Calculated properties

TlCuGaF6 (C2) by r²SCAN => N_v at 300 K 1.6e+21 per cm³, valence-band separation E_v1 − E_v2 within the VBM spin channel 0.77 eV, E_VBM − E_VBM(opposite spin) 0.59 eV
Rb3Mg2PuCl9 (P-3m1) by r²SCAN+rVV10 => N_v at 300 K 9.5e+20 per cm³, valence-band separation E_v1 − E_v2 within the VBM spin channel 0.00 eV
MgZnMnSiO6 (Cmce) by r²SCAN+U => N_v at 300 K 1.2e+21 per cm³, valence-band separation E_v1 − E_v2 within the VBM spin channel 0.00 eV, E_VBM − E_VBM(opposite spin) 0.09 eV
Gd4Si2O7Se3 (I41/amd) by r²SCAN => N_v at 300 K 1.2e+19 per cm³, valence-band separation E_v1 − E_v2 within the VBM spin channel 0.22 eV, E_VBM − E_VBM(opposite spin) 0.07 eV
CsRuP2O7 (C2) by r²SCAN => N_v at 300 K 3.8e+20 per cm³, valence-band separation E_v1 − E_v2 within the VBM spin channel 0.09 eV, E_VBM − E_VBM(opposite spin) 0.34 eV
Ba2ZnPuS5 (Cmc21) by r²SCAN+rVV10 => N_v at 300 K 1.1e+20 per cm³, valence-band separation E_v1 − E_v2 within the VBM spin channel 0.00 eV, E_VBM − E_VBM(opposite spin) 0.20 eV
Ag2BiZnF8 (P2/m) by r²SCAN => N_v at 300 K 3e+20 per cm³, valence-band separation E_v1 − E_v2 within the VBM spin channel 0.36 eV, E_VBM − E_VBM(opposite spin) 0.43 eV
Na2RuTeO6 (R3) by r²SCAN => N_v at 300 K 3.4e+20 per cm³, valence-band separation E_v1 − E_v2 within the VBM spin channel 2.32 eV, E_VBM − E_VBM(opposite spin) 0.67 eV
Tl3CdNp2O9 (P-3m1) by r²SCAN => N_v at 300 K 1.2e+20 per cm³, valence-band separation E_v1 − E_v2 within the VBM spin channel 0.03 eV, E_VBM − E_VBM(opposite spin) 0.01 eV
Rb2NaVOF5 (I4mm) by r²SCAN+U => N_v at 300 K 1.2e+21 per cm³, valence-band separation E_v1 − E_v2 within the VBM spin channel 2.18 eV, E_VBM − E_VBM(opposite spin) 2.36 eV
CeSe2Br2 (C2/m) by r²SCAN+rVV10 => N_v at 300 K 6.8e+20 per cm³, energy separation between the two highest valence bands 0.31 eV
RbCdRuCl6 (C2) by r²SCAN+rVV10 => N_v at 300 K 5.6e+20 per cm³, valence-band separation E_v1 − E_v2 within the VBM spin channel 0.01 eV, E_VBM − E_VBM(opposite spin) 0.35 eV
Fe2MoO4 (C2/m) by r²SCAN+U => N_v at 300 K 4.6e+20 per cm³, valence-band separation E_v1 − E_v2 within the VBM spin channel 0.03 eV, E_VBM − E_VBM(opposite spin) 0.22 eV
Rb2CuHgF6 (I4/mmm) by r²SCAN => N_v at 300 K 7.2e+19 per cm³, valence-band separation E_v1 − E_v2 within the VBM spin channel 1.05 eV, E_VBM − E_VBM(opposite spin) 0.43 eV
lithium chromium pyrophosphate (P21) by r²SCAN+U => N_v at 300 K 2.1e+20 per cm³, valence-band separation E_v1 − E_v2 within the VBM spin channel 0.00 eV, E_VBM − E_VBM(opposite spin) 0.83 eV
Cs2RbCrO4 (C2) by r²SCAN+U => N_v at 300 K 2.1e+20 per cm³, valence-band separation E_v1 − E_v2 within the VBM spin channel 2.40 eV, E_VBM − E_VBM(opposite spin) 2.47 eV
VO2 (Pnma) by r²SCAN+U => N_v at 300 K 6.7e+19 per cm³, valence-band separation E_v1 − E_v2 within the VBM spin channel 0.00 eV, E_VBM − E_VBM(opposite spin) 2.40 eV
Ba2La4CuPtO10 (Cmmm) by r²SCAN => N_v at 300 K 3.2e+20 per cm³, valence-band separation E_v1 − E_v2 within the VBM spin channel 0.01 eV, E_VBM − E_VBM(opposite spin) 0.06 eV
Y3CrSe6 (Pnnm) by r²SCAN => N_v at 300 K 8e+18 per cm³, valence-band separation E_v1 − E_v2 within the VBM spin channel 0.00 eV, E_VBM − E_VBM(opposite spin) 0.04 eV
Cu2NiTeO6 (I212121) by r²SCAN+U => N_v at 300 K 2.9e+20 per cm³, valence-band separation E_v1 − E_v2 within the VBM spin channel 0.00 eV, E_VBM − E_VBM(opposite spin) 0.08 eV
LaMn2CmO6 (Pmc21) by r²SCAN+U => N_v at 300 K 1.1e+20 per cm³, valence-band separation E_v1 − E_v2 within the VBM spin channel 0.55 eV, E_VBM − E_VBM(opposite spin) 1.08 eV
Na3LaU2Se6 (C2/m) by r²SCAN+rVV10 => N_v at 300 K 5.3e+20 per cm³, valence-band separation E_v1 − E_v2 within the VBM spin channel 0.00 eV, E_VBM − E_VBM(opposite spin) 2.23 eV
GdY7O12 (I212121) by r²SCAN => N_v at 300 K 2.8e+20 per cm³, valence-band separation E_v1 − E_v2 within the VBM spin channel 0.00 eV, E_VBM − E_VBM(opposite spin) 0.16 eV
C8H20N2NiO6 (P21/c) by r²SCAN+rVV10 => N_v at 300 K 3.4e+20 per cm³, valence-band separation E_v1 − E_v2 within the VBM spin channel 0.00 eV, E_VBM − E_VBM(opposite spin) 0.62 eV
Cs2NaCmCl6 (Fm-3m) by r²SCAN+rVV10 => N_v at 300 K 4.3e+20 per cm³, valence-band separation E_v1 − E_v2 within the VBM spin channel 0.00 eV, E_VBM − E_VBM(opposite spin) 0.54 eV
Y2VO5 (P212121) by r²SCAN+U => N_v at 300 K 5.2e+20 per cm³, valence-band separation E_v1 − E_v2 within the VBM spin channel 0.00 eV, E_VBM − E_VBM(opposite spin) 1.60 eV
V4(P4O13)(PO4)(P2O7) (P-1) by r²SCAN+U => N_v at 300 K 6.4e+20 per cm³, valence-band separation E_v1 − E_v2 within the VBM spin channel 0.00 eV, E_VBM − E_VBM(opposite spin) 1.73 eV